DFT results

[DFT-PBEsol] Ga₂PdRh₃ in P2/m, no. 10 (remark: without LO-TO splitting): highest optical phonon frequency at Γ = 266 cm^-1
[rev-vdW-DF2] arsenic monosulfide (AsS) in Fm3̄m, no. 225: average band velocity magnitude at E_F = 11.64 10⁵ m/s, relative energy E_rel (reference: C2/c structure) = 270.0 meV atom⁻¹
[DFT-PBEsol] AlBiTe in Pnma (remark: doubtful): electron effective mass m* = 0.14 m_0
[DFT (LDA)] (101̄0) GaScMg surface in P6̄2m, no. 189, 18.1 Å thin film: near-Fermi-level density of states (DOS, window half-width ≈ 0.2 eV) = 0.537 states/eV per atom
[hybrid DFT (HSE06)] Ca3Al2TiO8 in P21, (10-1) surface, ending in CaAl over O, from the bulk band edges: CBM depth below vacuum = 1.16 eV
[MACE-MPA-0+D3(BJ) (machine-learned potential)] PbBaI in R3̄m, no. 166: lowest Γ-point phonon frequency excluding acoustic modes (imaginary reported as negative) = 35.38 cm^-1
[DFT (r2SCAN)] BaHfAs₂O₈ in C2/m, no. 12: energy separation between the two highest valence bands = 0.03 eV
[DFT (r2SCAN)] V₃B₂ contact on 6H-SiC(0001): areal energy density of the interface = 2.69 J m⁻²
[the bands' velocities (r2SCAN, with PBEsol's spin-orbit correction)] AcGe₂ in I4₁/amd, no. 141: plasma energy ħω_p calculated with r2SCAN, including any SOC shift = 3.61 eV
[optB88-vdW] PoSbBr in P3m1, Sc substituting for Po, 1 in 9: net spin magnetization integrated over the cell = 0.997 μ_B, maximum local spin moment = 0.093 μ_B
[PET-OMat-S (machine-learned potential)] IrAl5 in P4/mmm: volume per atom = 15.7 Å3/atom
[r2SCAN+rVV10 with HSE06 band edges] I4/mmm MoSi2(001) on Fm-3m CdF2(111) (remark: this method failed a lab check: a barrier's change between two metals on one substrate): Schottky barrier height for electrons = 0.147 eV, Schottky barrier height for holes = 5.08 eV
[r2SCAN+rVV10] silver chromium thiophosphate (AgCrP₂S₆) in P2/c, no. 13, (010) facet, outermost layer Ag, subsurface 2 S: isotropic surface stress f (tensile positive) = 0.2 N/m
[r2SCAN+rVV10] Ac₃CeRb₄S₈ in R3̄m, no. 166: μ_Ce = 1.00 μ_B
[r2SCAN+rVV10] C12H14CoF2N2O8 in C2/m: dE_g/dP = -23.6 meV/GPa, calculated slope of E_g versus the natural logarithm of volume = 0.50 eV, calculated V(∂E_g^dir/∂V) = 0.49 eV, log-log slope of magnetic moment versus volume = -0.07, inverse volume compressibility = 21.1 GPa
[PET-OMAD-S (machine-learned potential)] W₃V₅ in P4/mmm, no. 123 (remark: without LO-TO splitting): highest optical phonon frequency at Γ = 307 cm^-1
[DFT-PBEsol] ZnHgSSe in Pmm2, no. 25: E_form = -0.45 eV atom⁻¹
[hybrid DFT (HSE06)] Na2ZnSn2S6 in Fdd2, Li substituting for Na, 1 in 8: energy of substitution = 0.12 eV
[DFT (r2SCAN)] cesium triborate (CsB₃O₅) in P2₁2₁2₁, no. 19: largest linear electro-optic coefficient = 1.85 pm/V, (n³r)_max = 7.05 pm/V, maximum n³r/ε with ε along the applied field = 1.23 pm/V
[DFT (r2SCAN)] AlPt₂Mg₃ in Fd3̄m, no. 227: electric field gradient (EFG) V_zz at magnesium nuclei = -2.61 ×10²¹ V/m², EFG asymmetry parameter η at the Mg site = 0.39, magnitude of the Mg quadrupole coupling constant = 12.6 MHz, highest zero-field quadrupole resonance frequency of the Mg nuclei = 3.66 MHz, electric field gradient (EFG) V_zz at aluminum nuclei = -2.04 ×10²¹ V/m², EFG asymmetry parameter η at the Al site = 0.00
[hybrid DFT (HSE06)] TiZr in P6̄m2, no. 187, 3/3 superlattice: near-Fermi-level density of states (DOS, window half-width ≈ 0.4 eV) = 0.746 states/eV per atom
[r2SCAN with HSE06 band edges] Sr₇ZrB₆O₁₈ in R3̄, no. 148, B-site Be: zero-phonon line energy E_ZPL for capture of an electron by the defect with charge 0 = 4.36 eV, lattice reorganization energy λ (e⁻ capture, initial q = 0) = 1.40 eV, average phonon energy for electron capture in charge state 0 = 64 meV, S (Huang–Rhys, lower bound) for e⁻ capture at q = 0 = 22.0, classical CC-diagram barrier to nonradiative electron trapping by a defect of charge 0 = 1.56 eV, PL band maximum ħω_max for radiative capture of a CBM electron in charge state 0 = 2.96 eV
[Boltzmann equation in the hybrid HSE06] Pt₂MgBaO₆ in C2/m, no. 12, temperature: 300: orientationally averaged κ_ph at T = 300 K from the BTE with HSE06 force constants = 12.83 W/m-K, lowest principal lattice thermal conductivity κ_lat at T = 300 K with the HSE06 hybrid functional = 3.96 W/m-K, maximum-to-minimum directional phonon thermal conductivity ratio at 300 K from HSE06 = 4.6, mean relative phonon linewidth at 300 K (HSE06) = 0.9 %, ratio of coherences' conductivity κ_C to total lattice thermal conductivity at 300 K (Boltzmann equation, HSE06) = 1.02 %
[DFT (r2SCAN)] K₂GeTe₃O₁₂ in R3̄m, no. 166: electron effective mass in the ab plane = 0.32 m_0, m_e*[001] = 0.28 m_0